{"formula": "Ta2Ni9Cu", "sg": "P4/mmm, No. 123", "xc": "r²SCAN", "shear modulus [GPa]": 100, "elastic modulus (E) [GPa]": 261}
{"formula": "La6SnGe", "sg": "P4/mmm", "xc": "r²SCAN", "shear modulus [GPa]": 23.6, "elastic modulus (E) [GPa]": 60.2, "lateral contraction ratio ν": 0.28, "density ρ [g cm⁻³]": 6.94, "hydrostatic bulk modulus [GPa]": 45.0, "universal anisotropy index A^U": 0.39}